DFT results

[DFT-HSE06] ZrNbWAl9 (Fmm2, #42): unit cell volume (48 atoms) = 760.6 Å³, volume per atom = 15.85 Å³
[DFT-r2SCAN] AcSI (P21/c): unit cell volume (12 atoms) = 421.6 Å³